According to r²SCAN, a (010)-oriented Cd3HgSeTe3 surface (Cm) (4.5 Å slab) has a surface electron affinity of 3.55 eV.
At the r²SCAN level, the neutral Se vacancy in a sheet of ordered GaTe0.5Se0.5 (32 atoms/cell) shows an electron affinity of 4.57 eV.